Computed values

When Br6InNa3Rb2 (C2/m, monoclinic) is calculated with HSE06, the calculated bandgap energy is 3.67 eV. When CdCu2S3SeSi (Cm, monoclinic) is calculated with r²SCAN, the calculated bandgap energy is 1.24 eV. When GeSeU (I4/mmm, tetragonal) is calculated with LDA, the calculated bandgap energy is 0.00 eV. When Mg3Ni2Ti (Fd-3m, cubic) is calculated with r²SCAN, the calculated bandgap energy is 0.00 eV. We ran HSE06 on Cd4STe3 (Pmm2, orthorhombic) and found that its calculated bandgap energy is 1.35 eV. We ran HSE06 on Au5InSr (I-4m2, tetragonal) and found that its calculated bandgap energy is 0.00 eV. In the lab, Li4GeS4 (Pnma) shows a band gap of 4.13 eV (orthorhombic). We ran DD-RSH-CAM with spin-orbit coupling on Li4GeS4 (Pnma) (on the r2SCAN structure) and found that its calculated bandgap energy is 4.73 eV. When the (10-10) surface of AgW6 (R-3, rhombohedral) (film 10.3 angstroms in thickness) is calculated with HISS, the calculated bandgap energy is 0.00 eV. In the lab, As2Co (P21/c) shows a band gap of 0.35 eV (thermal gap, approximate). We ran vdW-DF-cx on As2Co (P21/c, monoclinic) (remark: doubtful: the gap is so narrow that the bands may be crossed or inverted) and found that its calculated bandgap energy is 0.13 eV. When Na3Ag3CoCl8 (R-3m) is calculated with HSE06, the calculated bandgap energy is 3.91 eV. When Ti5Co4Pt (P4/mmm) is calculated with r²SCAN, the calculated bandgap energy is 0.00 eV. We ran HSE06 on K3NdO8V2 (P21/m, monoclinic) (remark: 4f levels left out) and found that its calculated bandgap energy is 5.24 eV. When CeLa3Rb4S8 (R-3m, rhombohedral) is calculated with r²SCAN+rVV10, the calculated bandgap energy is 0.91 eV. When IrMoV2 (Fm-3m, cubic) is calculated with PBEsol, the calculated bandgap energy is 0.00 eV. When C12H14N2O2Se4 (P21/c, monoclinic) (cell parameters taken from C12H14N2O2S4) is calculated with DSH+SOC, the calculated bandgap energy is 2.62 eV. We ran HSE06 on NTeU (P4/nmm, tetragonal) and found that its calculated bandgap energy is 0.00 eV.